DFT results

GaIr2Sc3 (No. 123) by DFT (r2SCAN) => modulus of rigidity 42.8 GPa, Young's modulus (Y) 116 GPa, Poisson ratio 0.36, density 9.46 g/cm^3, bulk modulus B 133 GPa, A^U 6.1
ditantalum silicide (Ta2Si) (No. 140), dilute point defect B_Si by DFT (r2SCAN) (remark: with a chemical potential of -1.64 eV for the replaced atom) => dissolution energy from the elemental solute -1.27 eV
Sn2Mg3La (No. 12) by DFT (r2SCAN) => imaginary part of the dielectric constant due to interband transitions at 3 eV 17, imaginary part of the dielectric constant due to interband transitions at 5 eV 4.7
Ta (110) bonded to fluorite-type CaF2 (111) by r2SCAN+rVV10 (remark: this method failed a lab check: a work of adhesion's change between two substrates) => separation work 0.590 J m⁻², work of adhesion (capped at twice the metal surface energy) 0.590 J m⁻², Young's contact angle 143 deg
C26H28Cl2N4O2RuS2 (No. 5) by r2SCAN+rVV10 => volume 10.0 Å3/atom
La5B2N6 (No. 12) by DFT (r2SCAN) => theoretical bandgap energy 0.00 eV
RhIrLaSb2 (No. 129), (100) face, t_film = 9.1 Å by r2SCAN+SOC (remark: doubtful: it includes the strain energy of another functional's geometry) => E_surf 0.91 J m⁻²
TaEuBa2O6 (No. 148) by DFT (r2SCAN) => band gap pressure coefficient 11.3 meV/GPa, theoretical V(dE_g/dV) -1.56 eV, theoretical slope of the minimum direct gap vs. ln(V/V_0) -1.19 eV, logarithmic derivative of the magnetic moment with respect to volume 0.13, bulk modulus B 139 GPa
Ir3Ca5O12 (No. 189) by DFT (r2SCAN) => logarithmic derivative of the magnetic moment with respect to volume 0.09, bulk modulus B 133 GPa
ZnRu3 (No. 139) by PET-OMat-S (machine-learned potential) => minimum optical phonon frequency ω_min at the Γ point (imaginary modes negative) 97.57 cm-1
SnSb2Se5 (No. 1) by r2SCAN and r2SCAN+rVV10 (remark: signs depend on the cell's orientation) => electrooptic constant r51 2.32 pm/V, electrooptic constant r32 1.97 pm/V, electrooptic constant r53 -1.87 pm/V, electrooptic constant r63 1.69 pm/V, electrooptic constant r41 1.44 pm/V, electrooptic constant r52 1.39 pm/V
PbSn2Si5 (No. 35) by DFT (PBEsol) => bulk elastic modulus 64 GPa